When a F_O center in AgCuO₂ (C2/m) (chemical potential limit: equilibrium with host decomposition phases) is calculated with r2SCAN with HSE06 band edges, the midgap formation energy is 0.81 eV.

We ran r2SCAN on MoRu3 (P63/mmc) and found that its vibrational Helmholtz free energy at 50 K is 33 meV/atom, its vibrational Helmholtz free energy at 100 K is 31 meV/atom, its vibrational Helmholtz free energy at 200 K is 15 meV/atom, its vibrational Helmholtz free energy at 298 K is -11 meV/atom, its vibrational Helmholtz free energy at 600 K is -134 meV/atom and its vibrational Helmholtz free energy at 1000 K is -357 meV/atom.

When CsKPF₆ (P3m1) is calculated with SevenNet-0 (machine-learned potential), the wavenumber of the lowest-lying optical phonon at the Brillouin zone centre (negative if imaginary) is -46.52 1/cm.

We ran rSCAN on a GaAl₂AsSb₂(010) slab (Cm) (d_slab = 8.5 Å) and found that its E_vac − E_CBM is 4.12 eV.

We ran r2SCAN on Zr₃PS₃ (I4₁32) and found that its 4d orbital population per Zr atom (occupied states) is 3.0, its 3p orbital population per P atom (occupied states) is 3.7, its occupied P 3p band center relative to the valence band maximum is -4.49 eV, its 3p orbital population per S atom (occupied states) is 4.6 and its occupied S 3p band center relative to the valence band maximum is -4.09 eV.

When Ag2CuCl6 (P21/c) is calculated with r2SCAN+U+rVV10, the E_f is -0.58 eV atom⁻¹.

We ran r2SCAN on Fe as an interstitial at the interface of SiO2 on Si(001), rough model (1.69×10¹⁴ per cm²) (remark: a nearly equal site gives another shift; an idealized interface; this method failed its lab check) and found that its E_seg (from bulk Si) is 0.05 eV and its dopant-induced potential step at the SiO₂/Si interface (positive when SiO₂ bands rise relative to Si) is -0.08 eV.

We ran r2SCAN+rVV10 with HSE06 band edges on In on Cd's site in MgCdTe2 (Pmc21) (in the growth that favours it most) and found that its formation energy at the VBM for charge state +1 is -1.01 eV and its formation energy at the VBM for charge state -1 is 2.83 eV.